K2P2Rb2Zn (No. 166)
functional: r2SCAN+rVV10
mean electron mass: 0.30 electron masses

BiY (No. 194)
functional: r2SCAN+rVV10
resistivity times mean free path along worst axis: 120 ×10⁻¹⁶ Ω m²

BHO4Zn2 (10-1) (No. 4), outermost layer OH, subsurface Zn
functional: DFT-r2SCAN
surface energy: 0.7 J/m²

GaNaTe2 (No. 140)
functional: r2SCAN and r2SCAN+rVV10
highest polar longitudinal frequency: 218 cm-1

GaP3Sr3 (No. 64), n-type carriers
functional: r2SCAN with spin–orbit coupling
remark: The undoped crystal's own electrons and holes change the coefficient by 10 μV/K or more up to 10¹⁸ per cm³ at 900 K, and the second set's often at heavier doping and lower temperature too. Those values hang on the gap, and on giving electrons and holes the same relaxation time. r2SCAN usually makes a gap too narrow. HSE06 gives these bands a gap of 1.37 eV
highest power factor over relaxation time (600 K): 10 ×10¹⁰ W/(m K² s)
highest power factor over relaxation time (900 K): 18 ×10¹⁰ W/(m K² s)

Ga2S3 (No. 166), at 4.5 gigapascals
functional: r2SCAN+D3(BJ)
lattice constant a: 3.477 Å
lattice constant c: 24.81 Å
density: 4.519 g/cm³
mean distance to the nearest neighbour: 2.366 Å
shortest distance from Ga to its first shell of neighbours: 2.306 Å
longest distance from Ga to its first shell of neighbours: 2.306 Å
observed: Ga2S3 (β) at ambient pressure: density = 3.63 g/cm³ (300 K)

ordered Ga0.75Al0.25N (No. 8), silicon on the gallium site (SiGa), Wyck. 2a, frac. coords. 0 0 0, most defect-favoring growth limit
functional: r2SCAN with HSE06 band edges
remark: further charges may be stable
formation energy with Fermi level at valence band top (charge +1): -2.35 eV
formation energy with Fermi level at valence band top (charge 0): 1.34 eV

AlBe2NO2 (No. 36)
functional: DFT-r2SCAN
net moment: 0.0 μB per atom

Zn4TeSe3 (R3m), electrons
functional: r2SCAN with spin–orbit coupling
Seebeck coefficient at 900 K (doping 1e+18 per cm³): -372 μV/K
Seebeck coefficient at 900 K (doping 1e+19 per cm³): -194 μV/K
Seebeck coefficient at 900 K (doping 1e+20 per cm³): -68 μV/K

GdRh3Si2 (No. 191)
functional: DFT-r2SCAN
permittivity at 633 nm (ε1): -0.04
permittivity at 633 nm (ε2): 18

CaTl2Te4 (Cccm)
functional: DFT-PBEsol
lowest optical phonon at the zone centre (negative if imaginary): 12.19 cm⁻¹

NdCoSi3 (I4mm), (001) surface, ending in Nd over Si
functional: DFT-r2SCAN
work function: 2.7 eV

ScMg2 (I41/amd)
functional: DFT-r2SCAN
plasma frequency: 2.34 eV
rms Fermi velocity: 2.50 ×10⁵ m/s
resistivity times mean free path: 25.1 ×10⁻¹⁶ Ω m²
lowest plasma frequency: 1.86 eV
highest plasma frequency: 2.54 eV
resistivity times mean free path along best axis: 21.0 ×10⁻¹⁶ Ω m²

PdPb2 on Ge(111)
functional: r2SCAN with HSE06 band edges
remark: this method failed its lab check
electron barrier: 0.67 eV
hole barrier: -0.02 eV

EuZn13 (No. 226)
functional: DFT-r2SCAN
net moment: 0.5 μB per atom

Cu2Ti2Zn (No. 139)
functional: DFT-r2SCAN
net moment: 0.0 μB per atom

ordered MoAs0.5P0.5 (No. 44)
functional: DFT-r2SCAN
electrons per atom (filled shells, Mo 4d): 5.5
band centre from the Fermi level (filled shells, Mo 4d): -3.24 eV
electrons per atom (filled shells, As 4s): 1.5
band centre from the Fermi level (filled shells, As 4s): -12.44 eV
electrons per atom (filled shells, As 4p): 3.4
band centre from the Fermi level (filled shells, As 4p): -4.73 eV

Ba5Mg (Cmmm)
functional: DFT-r2SCAN
plasma frequency: 1.56 eV
rms Fermi velocity: 2.48 ×10⁵ m/s
resistivity times mean free path: 54.3 ×10⁻¹⁶ Ω m²
lowest plasma frequency: 1.17 eV
highest plasma frequency: 1.94 eV
resistivity times mean free path along best axis: 40.0 ×10⁻¹⁶ Ω m²

P6S18Zn4 (No. 12), absolute temperature 300 K
functional: r2SCAN+rVV10
frequency below which heat is carried in 100 nm grains (50%): 35 cm-1
frequency below which heat is carried in 100 nm grains (90%): 93 cm-1

H2Ni2O3 (No. 166)
functional: HSE06+D3
calculated band gap: 4.8 eV

PtRh4 (No. 87)
functional: vdW-DF3-opt2
lowest optical phonon at the zone centre (negative if imaginary): 152.9 cm⁻¹

Ba3I2S4 (No. 15), tellurium on the iodine site (TeI)
functional: DFT-HSE06
transition level above valence band (+1/-1): 0.88 eV
transition level below conduction band (+1/-1): 2.37 eV

Cs4CaCd3Br12 (Im-3m)
functional: DFT-HSE06
calculated band gap with spin-orbit coupling: 2.87 eV

KTlBeF6 (P21/m)
functional: DFT-HSE06
calculated least direct gap: 5.44 eV
calculated band gap with spin-orbit coupling: 5.35 eV
calculated least direct gap with spin-orbit coupling: 5.44 eV

Cs2Se4SrU (No. 10)
functional: r2SCAN+rVV10 shifted to the HSE06 gap
calculated onset above band gap: 0.58 eV
onset of direct absorption at 10 per μm: 3.32 eV
direct absorption at 589 nm: 0.00 per μm
efficiency of an ideal solar cell 0.5 μm thick by direct absorption: 4.3 %

Li2Si2Sr3 (No. 57)
functional: DFT-r2SCAN
energy above hull: 16 meV/atom
cohesive energy: 2.94 eV/atom
density: 2.94 g/cm³

SbYZr (101) (No. 139), outermost layer Sb, subsurface Zr
functional: r2SCAN+rVV10
work function: 4.3 eV

RhSnRuO6 (P42nm)
functional: DFT-r2SCAN
shear modulus: 101 GPa
Young's modulus: 266 GPa
Poisson ratio: 0.32
density: 7.00 g/cm³
hydrostatic bulk modulus: 237 GPa
universal anisotropy index: 1.9

Cr2NiS4 (No. 12)
functional: DFT-r2SCAN
hole mass (along b): 0.62 m_e
hole mass (at 10° from a): 2.3 m_e
hole mass (at 10° from the normal to the ab plane): 3.8 m_e

BaH4KLi (No. 63)
functional: DFT-r2SCAN
nearest neighbours (Li–H): 2.00 Å
nearest neighbours (Ba–H): 2.68 Å
nearest neighbours (K–H): 2.81 Å

FeNiTe (No. 164)
functional: r2SCAN+rVV10
sizes of spin moments (with spin-orbit coupling, Ni): 0.45 μB
sizes of spin moments (with spin-orbit coupling, Fe): 2.91 μB
net spin moment (with spin-orbit coupling): 3.26 μB per formula unit

Ca3In2Pt2 (No. 57)
functional: DFT-r2SCAN
resistivity times mean free path along worst axis: 66.8 ×10⁻¹⁶ Ω m²